| crystal | symmetry | functional | remark | result |
|---|---|---|---|---|
| Cd₈Zn₂S₂Te₅Se₃ | C2, No. 5 | PET-MAD-S 1.6 (machine-learned potential) | - | unit cell volume 1192 Å³; number of atoms in the cell 40 |
| Fe-Sn compound Fe₃Sn | Pm3̄m, No. 221 | PET-OMat-S (machine-learned potential) | - | unit cell volume (Z = 1) 54.91 Å³; volume per atom 13.73 Å³ |
| Ta3Nb3Ru2 | I4mm | r²SCAN+SOC | - | unit cell volume (16 atoms) 269.5 Å³ |
| cadmium lead sulfide CdPbS₂ | P4/mmm, No. 123 | r²SCAN+SOC | - | unit cell volume (4 atoms) 93.71 Å³ |
| TiMoSSe₃ | P3m1, No. 156 | BEEF-vdW | - | unit cell volume (6 atoms) 134.5 Å³; volume per atom 22.42 Å³ |
| Lu₃O₄At | P4/mmm, No. 123 | HSE06 | - | unit cell volume (8 atoms) 141.5 Å³; volume per atom 17.69 Å³ |
| Mg-Co compound MgCo₂ | Fd3̄m, No. 227 | PBE | - | unit cell volume (24 atoms) 321.6 Å³; volume per atom 13.40 Å³ |
| SrY2Te4 | P2/m | r²SCAN+rVV10 | - | unit cell volume (7 atoms) 254.5 Å³ |
| rock-salt USb | - | r²SCAN | - | unit cell volume 256.8 Å³; number of formula units Z 4; volume per atom 32.09 Å³ |
| L10 TiGa | P4/mmm | PBE | - | unit cell volume 31.54 Å³; number of atoms in the cell 2 |
| Ga4NbVP2O16 | I-4 | SG4 | - | unit cell volume 861.8 Å³; number of atoms in the cell 48 |
| V2Mn4Al3 | P-3m1 | r²SCAN | - | unit cell volume 125.5 Å³; number of formula units Z 1 |
| Sc-Au-Ag compound Sc₂Au₂Ag₃ | C2/m, No. 12 | r²SCAN | - | unit cell volume 254.9 Å³; number of formula units Z 2 |
| lanthanum cobalt silicide La₂CoSi₃ | P6/mmm, No. 191 | r²SCAN | - | unit cell volume 251.0 Å³; number of atoms in the cell 12; volume per atom 20.92 Å³ |
| Pd8Cu2Sb | C2/m | r²SCAN | - | unit cell volume 325.4 Å³; number of formula units Z 2 |
| rock-salt NiO | - | PBEsol | not the ground state | unit cell volume 69.49 Å³; number of atoms in the cell 8 |
| Pd₅GeP | P4/mmm, No. 123 | HSE06 | - | unit cell volume (Z = 1) 103.4 Å³; volume per atom 14.77 Å³ |
| Zr₄Pt₄SnGeSi₂ | Pm, No. 6 | r²SCAN | - | unit cell volume 237.6 Å³; number of atoms in the cell 12; volume per atom 19.80 Å³ |
| hafnium tin nitride HfSn₂N₄ | P2₁/m, No. 11 | PBEsol | - | unit cell volume 228.7 Å³; number of formula units Z 2 |
| K₂Sb₂Se₃S | P1, No. 1 | r²SCAN+rVV10 | - | unit cell volume (8 atoms) 250.9 Å³ |
| samarium manganese rhodium oxide Sm₂MnRhO₆ | P2₁/c, No. 14 | r²SCAN | - | unit cell volume (Z = 2) 234.0 Å³; volume per atom 11.70 Å³ |
| hafnium niobium vanadium oxide HfNbV₂O₈ | P2, No. 3 | PBE | - | unit cell volume 150.0 Å³; number of atoms in the cell 12 |
| SrMgPH | R3̄m, No. 166 | r²SCAN | - | unit cell volume (hexagonal axes, Z = 6) 502.1 Å³ |
| In2GaAlSbP3 | Pm | r²SCAN | - | unit cell volume 199.7 Å³; number of formula units Z 1; volume per atom 24.96 Å³ |
| monoclinic WO₃ | P2₁/c, No. 14 | LDA | - | unit cell volume (32 atoms) 416.0 Å³ |
| CoZnPF | Pnma, No. 62 | r²SCAN+rVV10 | - | unit cell volume (16 atoms) 205.4 Å³ |
| V-Cr-Mn compound V₄CrMn | P4/mmm, No. 123 | r²SCAN | - | unit cell volume 74.52 Å³; number of formula units Z 1 |
| TiTaAl2 | P4/mmm | PET-OMat-S (machine-learned potential) | - | unit cell volume 66.07 Å³; number of atoms in the cell 4; volume per atom 16.52 Å³ |
| hexagonal Gd₂O₃ | - | PBE | - | unit cell volume (Z = 1) 72.34 Å³; volume per atom 14.47 Å³ |
| indium gallium aluminum arsenide InGa₂Al₃As₆ | R3, No. 146 | r²SCAN | - | unit cell volume (hexagonal axes, 36 atoms) 852.1 Å³ |
| vanadium hafnium niobium oxide VHf₂NbO₈ | Cmm2, No. 35 | LDA | - | unit cell volume 272.3 Å³; number of atoms in the cell 24 |
| niobium rhenium oxide NbReO₆ | P2₁/m, No. 11 | r²SCAN+rVV10 | - | unit cell volume (16 atoms) 211.2 Å³; volume per atom 13.20 Å³ |